DFT results

Task: estimate the HSEsol result for La6Sb2Se3S (C2).
Answer: unit cell volume 697.2 Å³ and number of formula units Z 2

Q: What does PET-OMat-S (machine-learned potential) give for TaZnBi (I4/mmm)?
A: The unit cell volume is 255.2 Å³ and the number of formula units Z is 4.

Q: What does r²SCANh give for Ba<sub>24</sub>SbN<sub>7</sub>F<sub>24</sub> (Cm)?
A: The unit cell volume is 2657 Å³, the number of formula units Z is 2 and the volume per atom is 23.72 Å³.

Task: estimate the r2SCAN result for Co3RhSi2 (R-3m).
Answer: volume of the conventional unit cell (hexagonal axes) 638.8 Å³, number of formula units Z 9 and volume per atom 11.83 Å³

Task: estimate the r2SCAN result for Y<sub>2</sub>Mn<sub>4</sub>Zn<sub>3</sub>C<sub>3</sub> (C2/c).
Answer: unit-cell volume (Z = 4) 658.1 Å³ and volume per atom 13.71 Å³

Task: estimate the PET-OMat-S (machine-learned potential) result for AgCuAl (Imm2).
Answer: cell volume 88.19 Å³, number of formula units Z 2 and volume per atom 14.70 Å³

Task: estimate the r²SCAN+D4 result for Bi20Se3 (P-3m1).
Answer: cell volume V 795.6 Å³ and number of formula units Z 1

Task: estimate the HSE06 result for KTlTa<sub>2</sub>Te<sub>2</sub>O<sub>12</sub> (Imm2).
Answer: unit-cell volume (36 atoms) 540.4 Å³

Task: estimate the HSE06 result for beta-Si<sub>3</sub>N<sub>4</sub>.
Answer: unit cell volume (Z = 2) 145.2 Å³

Task: estimate the r²SCAN+rVV10 result for CsCaCl<sub>3</sub> (Cmcm).
Answer: conventional cell volume (Z = 4) 605.4 Å³

Task: estimate the r2SCAN result for scheelite-type SmAsO<sub>4</sub>.
Answer: conventional cell volume 295.7 Å³, number of atoms in the cell 24 and volume per atom 12.32 Å³

Q: What does PET-OMAD-S (machine-learned potential) give for Cu<sub>3</sub>In<sub>2</sub> (C2/m)?
A: The unit cell volume (Z = 4) is 314.9 Å³.

Task: estimate the LDA result for In<sub>4</sub>Sn<sub>4</sub>BiSb<sub>3</sub> (P-43m).
Answer: cell volume 370.0 Å³ and number of formula units Z 1

Task: estimate the PBE+D3(BJ) result for Sc<sub>2</sub>SeTe<sub>2</sub> (R-3m).
Answer: cell volume V (hexagonal axes) 388.6 Å³ and number of formula units Z 3

Task: estimate the r2SCAN result for InRhSbO<sub>6</sub> (P-31c).
Answer: unit-cell volume 211.5 Å³ and number of formula units Z 2

Q: What does PBEsol give for Ag<sub>5</sub>SbO<sub>4</sub>Te (P4/nmm)?
A: The cell volume V is 379.5 Å³ and the number of formula units Z is 2.

Task: estimate the PET-OMat-S (machine-learned potential) result for Ta<sub>3</sub>Nb<sub>5</sub> (Im-3m).
Answer: unit-cell volume 292.5 Å³ and number of formula units Z 2

Q: What does SevenNet-l3i5 (machine-learned potential) give for Hf<sub>5</sub>Se<sub>4</sub> (I4/m)?
A: The unit cell volume is 393.5 Å³ and the number of atoms in the cell is 18.

Task: estimate the r2SCAN result for Hf<sub>4</sub>Zr<sub>4</sub>Ir<sub>4</sub>CoNi<sub>3</sub> (P-43m).
Answer: cell volume V (16 atoms) 271.7 Å³ and volume per atom 16.98 Å³

Q: What does HSE06 give for chalcopyrite CdGeAs<sub>2</sub>?
A: The unit-cell volume is 406.7 Å³, the number of atoms in the cell is 16 and the volume per atom is 25.42 Å³.

Task: estimate the LDA result for Ba2InPO6 (Fm-3m).
Answer: volume of the unit cell 482.1 Å³ and number of formula units Z 4

Q: What does r2SCAN give for Mn<sub>2</sub>Ni<sub>2</sub>Zn (Imm2)?
A: The unit-cell volume (Z = 2) is 126.3 Å³ and the volume per atom is 12.63 Å³.

Task: estimate the PET-OMat-S (machine-learned potential) result for GaAl<sub>2</sub>AsSb<sub>2</sub> (Cm).
Answer: cell volume V 333.7 Å³ and number of atoms in the cell 12

Task: estimate the PBE0 result for chalcopyrite CuGaTe<sub>2</sub> (I-42d).
Answer: volume of the unit cell (16 atoms) 441.0 Å³